DFT results

DD-RSH-CAM run on ordered Sn₀.₅Ge₀.₅O₂ [Cmmm, No. 65], Geᵢ (remark: further charges may be stable) finished: transition level ε(4+/2+) measured from the VBM = 3.05 eV, transition level ε(4+/2+) measured down from the CBM = 1.21 eV, transition level ε(2+/+) measured from the VBM = 4.19 eV, transition level ε(2+/+) measured down from the CBM = 0.08 eV, transition level ε(+/0) measured from the VBM = 4.25 eV, transition level ε(+/0) measured down from the CBM = 0.02 eV